First-principles data

- Fe6Co3SiGe2 (#12): r²SCAN average distance d_avg from Ge to the 12 nearest atoms 2.573 Å, average distance d_avg from Si to the 12 nearest atoms 2.551 Å